Calculated properties

According to r2SCAN, harmonic, at constant volume, tetragonal zircon bismuth vanadium tetraoxide (BiVO4) has a harmonic heat capacity at 298 K by r2SCAN of 115.8 J/(mol K).
At the r2SCAN+rVV10, harmonic, at constant volume level, ordered Hg<sub>0.5</sub>Zn<sub>0.5</sub>SnSb<sub>2</sub> [I-4] shows a harmonic heat capacity at 298 K by r2SCAN of 96.4 J/(mol K).
According to r2SCAN, harmonic, at constant volume, O<sub>12</sub>Sr<sub>3</sub>Ta<sub>4</sub> [Im-3] has a harmonic heat capacity at 298 K by r2SCAN of 376 J/(mol K).
At the r2SCAN, harmonic, at constant volume level, Ti2Cd [I4/mmm] shows a harmonic heat capacity at 298 K by r2SCAN of 69.9 J/(mol K).